With DFT (r2SCAN), we obtain for CrCo₂PdN (P4/mmm) (+0.8% uniaxial strain along [001]) a length of lattice vector a of 3.787 Å, a crystallographic density D_x of 8.477 g/cm3, a ⟨d_NN⟩ of 2.068 Å and a mean transverse normal strain of -0.225 %.
Calculations on CaRhGa5 (P4/mmm) with DFT (r2SCAN) yield a free-carrier plasma energy without interband screening of 5.32 eV, a minimum unscreened plasma energy over polarizations of 5.08 eV, an energy of the lowest plasmon mode of 14.09 eV, a −Re(ε)/Im(ε) at a wavelength of 633 nm of 0.39, a total solar absorptance of an opaque surface of 34 % and a daylight transmission at 10 nm thickness of 19 %.
With PET-OMat-S (machine-learned potential), we obtain for K4SiCN4 (C2/m) an elastic Debye temperature θ_D of 285.1 K.
Calculations on rhombohedral KErTe₂(0001) covered by hexagonal BN(0001), coincidence cell 2 with r2SCAN+rVV10 yield an interfacial work of separation of 0.205 J m-2, a minimum interfacial distance of 3.29 Å and an interface dipole of 0.0696 eV.